According to r2SCAN, MgAg4Zn2Ga2 (C2/m, #12) has an electrons per atom (filled shells, Ag 4d) of 9.8, a band centre from the Fermi level (filled shells, Ag 4d) of -5.44 eV, an electrons per atom (filled shells, Zn 3d) of 10, a band centre from the Fermi level (filled shells, Zn 3d) of -7.87 eV, an electrons per atom (filled shells, Ga 4s) of 1.4 and a band centre from the Fermi level (filled shells, Ga 4s) of -6.47 eV.
According to r2SCAN+rVV10, SrIr (P63/mmc, #194) has an electrons per atom (filled shells, Ir 5d) of 8.2 and a band centre from the Fermi level (filled shells, Ir 5d) of -2.84 eV.
According to r2SCAN+rVV10, K3Dy2HoS6 (C2/m, #12) has an electrons per atom (filled shells, K 3p) of 6.0, a band centre from the valence band top (filled shells, K 3p) of -12.75 eV, an electrons per atom (filled shells, Dy 5d) of 1.8, an electrons per atom (filled shells, Ho 5d) of 1.8, an electrons per atom (filled shells, S 3p) of 4.9 and a band centre from the valence band top (filled shells, S 3p) of -1.48 eV.
According to r2SCAN, LaCuGa2 (Cmcm, #63) has an electrons per atom (filled shells, La 5d) of 2.4, a band centre from the Fermi level (filled shells, La 5d) of -2.62 eV, an electrons per atom (filled shells, La 4f) of 0.2, a band centre from the Fermi level (filled shells, La 4f) of -1.77 eV, an electrons per atom (filled shells, Cu 3d) of 9.7 and a band centre from the Fermi level (filled shells, Cu 3d) of -3.26 eV.
At the r2SCAN level, V5Mo4Pd (P4/mmm, #123) shows an electrons per atom (filled shells, V 3d) of 3.8, a band centre from the Fermi level (filled shells, V 3d) of -1.75 eV, an electrons per atom (filled shells, Mo 4d) of 5.4, a band centre from the Fermi level (filled shells, Mo 4d) of -2.25 eV, an electrons per atom (filled shells, Pd 4d) of 9.2 and a band centre from the Fermi level (filled shells, Pd 4d) of -3.91 eV.
According to r2SCAN+rVV10, RbH2SeI (Pmma, #51) has an electrons per atom (filled shells, Rb 4p) of 6.0, a band centre from the valence band top (filled shells, Rb 4p) of -9.91 eV, an electrons per atom (filled shells, H 1s) of 0.7, a band centre from the valence band top (filled shells, H 1s) of -4.62 eV, an electrons per atom (filled shells, Se 4p) of 4.4 and an electrons per atom (filled shells, I 5p) of 5.7.
At the r2SCAN level, TaVW14 (Cmmm, #65) shows an electrons per atom (filled shells, Ta 5d) of 4.0, a band centre from the Fermi level (filled shells, Ta 5d) of -2.72 eV, an electrons per atom (filled shells, V 3d) of 3.8, a band centre from the Fermi level (filled shells, V 3d) of -1.87 eV, an electrons per atom (filled shells, W 5d) of 4.9 and a band centre from the Fermi level (filled shells, W 5d) of -3.02 eV.
According to r2SCAN, BaLa2Sc2O7 (P42/mnm, #136) has an electrons per atom (filled shells, Sc 3d) of 1.2, a band centre from the valence band top (filled shells, Sc 3d) of -2.05 eV, an electrons per atom (filled shells, O 2p) of 5.0 and a band centre from the valence band top (filled shells, O 2p) of -1.43 eV.
At the r2SCAN+rVV10 level, Ba2CuO2I (P21/m, #11) shows an electrons per atom (filled shells, Ba 5p) of 5.9, a band centre from the valence band top (filled shells, Ba 5p) of -11.86 eV, an electrons per atom (filled shells, Cu 3d) of 9.5, a band centre from the valence band top (filled shells, Cu 3d) of -1.38 eV, an electrons per atom (filled shells, O 2p) of 5.3 and a band centre from the valence band top (filled shells, O 2p) of -2.51 eV.
According to r2SCAN, LaPtGa2 (Cmcm) has an electrons per atom (filled shells, Ga 4s) of 1.1, a band centre from the Fermi level (filled shells, Ga 4s) of -6.29 eV, an electrons per atom (filled shells, Ga 4p) of 2.1 and a band centre from the Fermi level (filled shells, Ga 4p) of -2.73 eV.
At the r2SCAN level, Sr3Ir2In3 (C2/m, #12) shows an electrons per atom (filled shells, Ir 5d) of 8.2, a band centre from the Fermi level (filled shells, Ir 5d) of -2.50 eV, an electrons per atom (filled shells, In 5s) of 1.5, a band centre from the Fermi level (filled shells, In 5s) of -5.31 eV, an electrons per atom (filled shells, In 5p) of 2.5 and a band centre from the Fermi level (filled shells, In 5p) of -1.79 eV.
At the r2SCAN level, Ta4MoCr (P4/mmm) shows an electrons per atom (filled shells, Ta 5d) of 4.0, a band centre from the Fermi level (filled shells, Ta 5d) of -1.97 eV, an electrons per atom (filled shells, Mo 4d) of 5.4, a band centre from the Fermi level (filled shells, Mo 4d) of -2.00 eV, an electrons per atom (filled shells, Cr 3d) of 5.2 and a band centre from the Fermi level (filled shells, Cr 3d) of -1.41 eV.
At the r2SCAN+rVV10 level, CeAg3Br8 (R-3m, #166) shows an electrons per atom (filled shells, Ag 4d) of 9.8, a band centre from the Fermi level (filled shells, Ag 4d) of -2.77 eV, an electrons per atom (filled shells, Ce 5d) of 2.0, an electrons per atom (filled shells, Ce 4f) of 1.0, a band centre from the Fermi level (filled shells, Ce 4f) of -1.46 eV and an electrons per atom (filled shells, Br 4p) of 5.3.
According to r2SCAN, BaNi2Sn2 (C2/m) has an electrons per atom (filled shells, Ba 5p) of 6.0, a band centre from the Fermi level (filled shells, Ba 5p) of -13.62 eV, an electrons per atom (filled shells, Ni 3d) of 9.0, a band centre from the Fermi level (filled shells, Ni 3d) of -1.65 eV, an electrons per atom (filled shells, Sn 5s) of 1.6 and a band centre from the Fermi level (filled shells, Sn 5s) of -7.45 eV.
According to r2SCAN, Sc2GaAl (P4/mmm) has an electrons per atom (filled shells, Sc 3d) of 2.0, a band centre from the Fermi level (filled shells, Sc 3d) of -1.95 eV, an electrons per atom (filled shells, Ga 4s) of 1.2, a band centre from the Fermi level (filled shells, Ga 4s) of -6.86 eV, an electrons per atom (filled shells, Ga 4p) of 2.4 and a band centre from the Fermi level (filled shells, Ga 4p) of -2.77 eV.
At the r2SCAN level, Ti2CoNi (Amm2) shows an electrons per atom (filled shells, Ti 3d) of 2.9, a band centre from the Fermi level (filled shells, Ti 3d) of -2.05 eV, an electrons per atom (filled shells, Co 3d) of 7.9, a band centre from the Fermi level (filled shells, Co 3d) of -1.98 eV, an electrons per atom (filled shells, Ni 3d) of 8.8 and a band centre from the Fermi level (filled shells, Ni 3d) of -2.52 eV.